## La<sub>4</sub>Ag<sub>5</sub>Sb<sub>7</sub> (I-42m)
r2SCAN+rVV10 results
wavelength (dip in reflectance): 540 nm
reflectance (dip in reflectance): 43 %

## Sc<sub>3</sub>P<sub>2</sub> (Pnma)
r2SCAN results
wavelength (dip in reflectance): 580 nm
reflectance (dip in reflectance): 28 %

## ordered Cu<sub>3</sub>Sn<sub>0.5</sub>Si<sub>0.5</sub> (Pmm2)
r2SCAN results
wavelength (dip in reflectance): 660 nm
reflectance (dip in reflectance): 39 %

## CaScAgAu (F-43m)
r2SCAN results
wavelength (dip in reflectance): 390 nm
reflectance (dip in reflectance): 26 %

## rock-salt lanthanum phosphide (Fm-3m)
r2SCAN+rVV10 results
wavelength (dip in reflectance): 480 nm
reflectance (dip in reflectance): 29 %

## YGe2 (Cmmm)
r2SCAN results
wavelength (dip in reflectance): 400 nm
reflectance (dip in reflectance): 49 %

## Sc<sub>8</sub>CAs<sub>3</sub>Se<sub>4</sub> (R-3m)
r2SCAN results
wavelength (dip in reflectance): 410 nm
reflectance (dip in reflectance): 31 %

## CoPd<sub>2</sub>Al<sub>3</sub> (P4/mmm)
r2SCAN results
wavelength (dip in reflectance): 480 nm
reflectance (dip in reflectance): 26 %

## Ag<sub>2</sub>AlS<sub>3</sub> (Imm2)
r2SCAN results
wavelength (dip in reflectance): 560 nm
reflectance (dip in reflectance): 9 %

## ScHf<sub>4</sub>C<sub>3</sub>N<sub>2</sub> (R-3m)
r2SCAN results
wavelength (dip in reflectance): 630 nm
reflectance (dip in reflectance): 28 %

## AgAu<sub>2</sub>GeTe<sub>4</sub> (I-42m)
r2SCAN+rVV10 results
wavelength (dip in reflectance): 620 nm
reflectance (dip in reflectance): 25 %

## BaAu<sub>3</sub>Si<sub>2</sub> (C2/m)
r2SCAN results
wavelength (dip in reflectance): 420 nm
reflectance (dip in reflectance): 41 %

## NdGa<sub>2</sub> (P6/mmm)
r2SCAN results
wavelength (dip in reflectance): 650 nm
reflectance (dip in reflectance): 36 %

## Y2Pd7Al12 (P-6)
r2SCAN results
wavelength (dip in reflectance): 410 nm
reflectance (dip in reflectance): 47 %

## CaPtSi2 (Cmcm)
r2SCAN results
wavelength (dip in reflectance): 560 nm
reflectance (dip in reflectance): 36 %

## Mo<sub>2</sub>Ir<sub>2</sub>PtB<sub>5</sub> (Imm2)
r2SCAN results
wavelength (dip in reflectance): 520 nm
reflectance (dip in reflectance): 48 %

## ZrCuGa (P6<sub>3</sub>/mmc)
r2SCAN results
wavelength (dip in reflectance): 460 nm
reflectance (dip in reflectance): 39 %

## Fe<sub>4</sub>Co<sub>3</sub> (R-3m)
r2SCAN results
wavelength (dip in reflectance): 480 nm
reflectance (dip in reflectance): 51 %

## SrMgCuGa<sub>2</sub> (Imm2)
r2SCAN results
wavelength (dip in reflectance): 650 nm
reflectance (dip in reflectance): 55 %

## CuAl (Cmcm)
r2SCAN results
wavelength (dip in reflectance): 480 nm
reflectance (dip in reflectance): 60 %

## SrCa5Zn6 (Cmmm)
r2SCAN results
wavelength (dip in reflectance): 650 nm
reflectance (dip in reflectance): 44 %

## CaHfRu6B4 (Pmmm)
r2SCAN results
wavelength (dip in reflectance): 510 nm
reflectance (dip in reflectance): 41 %

## Ba<sub>2</sub>Au<sub>5</sub>Ge<sub>2</sub> (P4/mmm)
r2SCAN results
wavelength (dip in reflectance): 450 nm
reflectance (dip in reflectance): 32 %

## Sc<sub>2</sub>Rh<sub>3</sub>Ga<sub>2</sub> (C2/m)
r2SCAN results
wavelength (dip in reflectance): 390 nm
reflectance (dip in reflectance): 39 %

## Mg<sub>2</sub>AgSn<sub>2</sub> (Cmmm)
r2SCAN results
wavelength (dip in reflectance): 440 nm
reflectance (dip in reflectance): 78 %

## CsMo<sub>3</sub>Se<sub>3</sub> (P6<sub>3</sub>/m)
r2SCAN+rVV10 results
wavelength (dip in reflectance): 400 nm
reflectance (dip in reflectance): 37 %

## Zr<sub>3</sub>Ni<sub>2</sub>IrZn<sub>3</sub> (P-62m)
r2SCAN results
wavelength (dip in reflectance): 720 nm
reflectance (dip in reflectance): 39 %

## Ca<sub>2</sub>Au<sub>3</sub>Sn<sub>2</sub> (R-3m)
r2SCAN results
wavelength (dip in reflectance): 660 nm
reflectance (dip in reflectance): 57 %

## costibite cobalt antimony sulfide
r2SCAN results
wavelength (dip in reflectance): 440 nm
reflectance (dip in reflectance): 44 %

## SrLaGa<sub>4</sub> (P6/mmm)
r2SCAN results
wavelength (dip in reflectance): 520 nm
reflectance (dip in reflectance): 40 %

## Zr<sub>3</sub>PdAl<sub>3</sub>Ge<sub>2</sub> (P-62m)
r2SCAN results
wavelength (dip in reflectance): 480 nm
reflectance (dip in reflectance): 46 %

## CaAu<sub>2</sub>Ge<sub>2</sub> (I4/mmm)
r2SCAN results
wavelength (dip in reflectance): 640 nm
reflectance (dip in reflectance): 40 %